First-principles data

We ran DFT-r2SCAN on tetragonal SrGa2Sn2 (I4/mmm) and found that its cell volume (10 atoms) is 259.3 Å³.
We ran DFT-PBE on orthorhombic Ti3NbCo2 (Fmm2) and found that its cell volume (24 atoms) is 359.0 Å³.